crystal; space group; method; result
SiGe7; P-4m2; DFT-PBEsol; "volume of the conventional unit cell 180.5 Å³; number of formula units Z 1"
Sc; P6/mmm; DFT-PBE; "volume of the conventional unit cell 73.52 Å³; number of atoms in the cell 3"
NaLiMoO4 (sodium lithium molybdenum oxide); P31c; DFT-r2SCAN; "conventional cell volume 576.2 Å³; number of formula units Z 6"
SnSi5 (tin silicide); P3m1; DFT-PBEsol; "volume of the unit cell 265.4 Å³; number of formula units Z 2"
La4Ir2Rh intermetallic; C2/m; r2SCAN+D3(BJ); "volume of the unit cell (Z = 2) 392.5 Å³; volume per atom 28.04 Å³"
strontium aluminate; C2; r2SCAN+rVV10; "unit-cell volume (28 atoms) 381.4 Å³; volume per atom 13.62 Å³"
Zn3Ga3N5 (zinc gallium nitride); P2/m; DFT-HSE06; "unit cell volume 255.2 Å³; number of atoms in the cell 22"
Pb3S2Se; P-3m1; optB88-vdW; "volume of the conventional unit cell 166.3 Å³; number of atoms in the cell 6"
Li2HgSnTe4 (lithium mercury tin telluride); I-42m; r2SCAN+rVV10; "cell volume V 516.0 Å³; number of formula units Z 2"
Na2OsBr6 (sodium osmium bromide); Fm-3m; DFT-r2SCAN; unit cell volume (36 atoms) 1058 Å³
LiAu2; Fd-3m; SevenNet-0 (machine-learned potential); cell volume (Z = 8) 475.2 Å³
Cu4TiTe4 (copper titanium telluride); I-42m; DFT-PBEsol; "conventional cell volume 412.9 Å³; number of atoms in the cell 18; volume per atom 22.94 Å³"
In4GaN5 (indium gallium nitride); Imm2; GFN1-xTB (tight binding); "unit cell volume 326.2 Å³; number of formula units Z 2; volume per atom 16.31 Å³"
Mo3WN2 (molybdenum tungsten nitride); Pmm2; r2SCAN+SOC; conventional cell volume (6 atoms) 71.89 Å³
Zr2TiNi2Pd2As4; Pm; DFT-r2SCAN; unit-cell volume (11 atoms) 181.9 Å³
LiZr2ON2; I4/mmm; DFT-r2SCAN; "cell volume 134.2 Å³; number of formula units Z 2"
HfZrAu4Cu2Zn4; C2/m; DFT-HSE06; "unit-cell volume 398.1 Å³; number of atoms in the cell 24"
Sc6InAs2Se3; C2/m; DFT-r2SCAN; unit cell volume (Z = 2) 510.5 Å³
Zr4PbC2Se; P-6m2; DFT-HSE06; cell volume (8 atoms) 138.7 Å³
MgLi2SiSTe3; Cm; PET-OMAD-S+D3(BJ) (machine-learned potential); "unit cell volume 405.9 Å³; number of atoms in the cell 16"
Y4PtGa3 intermetallic; Imm2; DFT-r2SCAN; "volume of the unit cell (Z = 2) 375.0 Å³; volume per atom 23.44 Å³"
SiSn; Imm2; GFN1-xTB (tight binding); "unit cell volume (8 atoms) 229.1 Å³; volume per atom 28.64 Å³"
LuY3H4 (lutetium yttrium hydride); Fm-3m; DFT-r2SCAN; "unit cell volume 1069 Å³; number of formula units Z 8"
β-osmium tetraphosphide; P-1; DFT-PBEsol; "unit cell volume 232.1 Å³; number of formula units Z 3"